Computed values

ScTi3Sn2N2 (space group No. 156) by r²SCAN => density of states at the Fermi level 0.58 per eV per atom
Y6P2SeS3 (space group No. 12) by r²SCAN => density of states at the Fermi level 0.31 per eV per atom
RhPtCuGa (space group No. 216) by r²SCAN => density of states at the Fermi level 0.33 per eV per atom
CsCl-type NdZn by r²SCAN => density of states at the Fermi level 1.05 per eV per atom
La2Zn2Al3 (space group No. 12) by r²SCAN => density of states at the Fermi level 0.43 per eV per atom
La3Pd (space group No. 62) by r²SCAN => density of states at the Fermi level 0.95 per eV per atom
WMo3Cr4 (space group No. 47) by r²SCAN => density of states at the Fermi level 0.46 per eV per atom
La2IrSn (space group No. 11) by r²SCAN => density of states at the Fermi level 0.74 per eV per atom
CaYCu2 (space group No. 225) by r²SCAN => density of states at the Fermi level 0.71 per eV per atom
Ti3Te (space group No. 82) by r²SCAN => density of states at the Fermi level 0.70 per eV per atom
Ba2ZnAl7 (space group No. 115) by r²SCAN => density of states at the Fermi level 0.25 per eV per atom
Ti4Ni3Rh (space group R-3m) by r²SCAN => density of states at the Fermi level 1.07 per eV per atom